{"compound": "Mg₂NbO₂F₃", "space_group": "P2/m", "method": "r²SCAN", "ΔE_f [eV per atom]": -3.35}